DFT results

| Crystal | Method | Remark | Static k value |
|---|---|---|---|
| non-crystalline Ge-Se-S-Sb (28 at.% Se, 24 at.% S and 7 at.% Sb, balance Ge) | r2SCAN | a learned potential made the glass | 18.794 |
| non-crystalline silicon magnesium zirconium oxide (Si0.55Mg0.35Zr0.1O1.65) | r2SCAN | a learned potential made the glass | 7.479 |